First-principles data

- Tl2CuVS4 (Fddd): r²SCAN+rVV10 size of the S NMR quadrupolar coupling CQ 6.58 MHz, highest zero-field quadrupole resonance frequency of the S nuclei 3.29 MHz
- RhTeBr (P3m1): RPA@r²SCAN ΔHf -0.55 eV per atom
- RbInBr2 (C2/c): optPBE-vdW (remark: doubtful: it relaxed to a cell whose proportions differ from the given one's by over 8%) electron band mass 0.59 m0
- PbLa3VO8 (Cmcm), p-type transport: r²SCAN + spin-orbit coupling max. power factor/τ (T = 300 K) 11 ×10¹⁰ W/(m K² s), max. power factor/τ (T = 600 K) 16 ×10¹⁰ W/(m K² s), max. power factor/τ (T = 900 K) 17 ×10¹⁰ W/(m K² s)
- Sr3RhCu (P2_1/m): r2SCAN meta-GGA second-order elastic constant C44 21.9 GPa, second-order elastic constant C55 6.9 GPa, second-order elastic constant C66 13.3 GPa, second-order elastic constant C15 10.4 GPa, second-order elastic constant C25 -3.5 GPa, second-order elastic constant C35 0.0 GPa
- Bi2(SeO3)2(SeO4) (C2/c), p-type transport: HSE06 + spin-orbit coupling max. power factor/τ (T = 300 K) 6.1 ×10¹⁰ W/(m K² s), max. power factor/τ (T = 600 K) 6.9 ×10¹⁰ W/(m K² s), max. power factor/τ (T = 900 K) 7.4 ×10¹⁰ W/(m K² s)
- alpha′-gallium(III) sulfide (Cc): r2SCAN meta-GGA hole effective mass at 10° from the c axis 0.61 m0, effective hole mass along a direction tilted 10° from the normal to the b–c plane 3.4 m0, mh* (∥ b) 8.0 m0
- Sc0.75In0.25TaO4 (P2/c), configurationally random alloy: r2SCAN meta-GGA energy of mixing 2.0 meV per atom, regular solution parameter Ω 0.065 eV per shared site, density 7.23 g cm⁻³, departure of the cell volume from Vegard's law (positive if larger) 0.0 %